DFT results

Formula	Space group	Case	Theory	Remark	Result
InBr2I	P6_3/mmc, hexagonal	-	MACE-MPA-0 (machine-learned potential)	doubtful: it relaxed to a cell whose proportions differ from the given one's by over 8%	atomic volume 52.7 Å^3/atom
Sc3PbB	Pm-3m	holes	r2SCAN + spin-orbit coupling	The undoped crystal's own electrons and holes change the coefficient by 10 μV/K or more up to 10²¹ per cm³ at 300 K, up to 10²¹ at 600 K and up to 10²¹ at 900 K, and the second set's often at heavier doping and lower temperature too. Those values hang on the overlap, and on giving electrons and holes the same relaxation time. r2SCAN can close a real gap. HSE06 gives these bands no gap	thermopower S with 1e+18 carriers/cm³ at 300 K 40 uV/K; thermopower S with 1e+19 carriers/cm³ at 300 K 40 uV/K; thermopower S with 1e+20 carriers/cm³ at 300 K 42 uV/K; thermopower S with 1e+21 carriers/cm³ at 300 K 33 uV/K
Cu4Cd2Zn	R-3, rhombohedral	element: Zn	r2SCAN, harmonic	-	r2SCAN-calculated lowest optical vibrational frequency at Γ (minus sign for imaginary modes) 38 1/cm; frequency of the top phonon branch at Γ at the r2SCAN level, ignoring LO-TO splitting 303 1/cm; r2SCAN frequency of the softest cell-doubling mode (imaginary shown as negative) 35 1/cm; r2SCAN most negative phonon frequency (0 if no imaginary modes) 0 1/cm; max. phonon freq. (r2SCAN) 303 1/cm; average phonon frequency (r2SCAN) 133 1/cm
Fe3ZnB2	C2/m	-	r2SCAN	-	orbital-resolved DOS at EF for Fe 3d (eV⁻¹ per Fe atom) 0.65; orbital-resolved DOS at EF for Zn 3d (eV⁻¹ per Zn atom) 0.016; orbital-resolved DOS at EF for B 2p (eV⁻¹ per B atom) 0.14
AgZn2InTe4	I-42m, tetragonal	self-localized electron	r2SCAN+rVV10	no self-trapped carrier was found	self-trapping energy 0.00 eV
double perovskite LiBa2ReO6	-	-	r2SCAN	-	density ρ 6.99 g/cm3; E_hull (compound itself excluded from the hull) -89 meV/atom; cohesive energy 5.62 eV/atom
TaAu3	Pm-3m, cubic	-	MS2	-	ΔHf 0.28 eV/atom
Nb2RuSi2	P4/mbm	(100) surface, 6.1 Å film	HSE06	-	calculated electronic band gap 0.00 eV
ZrPd7	Fm-3m, cubic	-	r2SCAN	-	ωp 4.55 eV; root mean square (RMS) electron velocity on the Fermi surface 4.40 ×10⁵ m/s; resistivity–mean free path product (ρλ) 12.2 ×10⁻¹⁶ Ω m²
hexagonal zinc metatitanate	-	-	HSE06	-	atomic volume 10.3 Å^3/atom
CaMgLaAg	P4mm	-	PBEsol	-	lowest ω_opt(Γ) (< 0 if imaginary) 86.11 1/cm; e-ph resistivity at 300 K (I ∥ ab) 39.06 μΩ-cm; c-axis resistivity due to electron-phonon scattering at 300 K 97.51 μΩ-cm; electron-phonon coupling strength λ 0.526; electron mean free path at 300 K 3.926 nm
Ba2Mg4InGa3	P-4m2, tetragonal	-	r2SCAN+SOC	-	density of electronic states g(E) within roughly 0.4 eV on either side of the Fermi level 0.591 states/eV per atom